Within DFT (LDA), AlBNP (space group P3m1) (at 20 GPa) is found to have a calculated minimum direct band gap of 1.712 eV.
triclinic SbP<sub>3</sub>O<sub>4</sub>F<sub>4</sub> (space group P1) (keeping the SbAs<sub>3</sub>O<sub>4</sub>F<sub>4</sub> lattice) was studied in HSE06+D3(BJ), where its calculated minimum direct band gap equals 4.721 eV.